Computed values

baddeleyite TiO₂, Si(Ti), at the chemical potential limit most favorable to the defect by r2SCAN with HSE06 band edges → formation energy at the VBM for charge state +2 0.74 eV, formation energy at the VBM for charge state +1 0.74 eV, formation energy at the VBM for charge state 0 1.50 eV
Sr₂RuSbO₆ in P2₁/c, no. 14, 99Ru Mössbauer spectrum by DFT (r2SCAN) → Ru Mössbauer shift δ (w.r.t. Ru metal) -0.69 mm/s, quadrupolar coupling constant at the Ru nucleus -1.31 mm/s, electric field gradient Vzz at Ru -16.9 ×10²¹ V/m², Ru-site field-gradient asymmetry parameter 0.40
Pd₈Pt₂Ag in C2/m, no. 12 by DFT (r2SCAN) → magnetic moment 0.29 μB per atom
cubic Li₂S (111)/hexagonal InN (10-10) stack by r2SCAN+rVV10 → work of separation (WoS) 0.87 J/m², shortest interatomic distance across the interface 1.94 Å, interface dipole -1.69 eV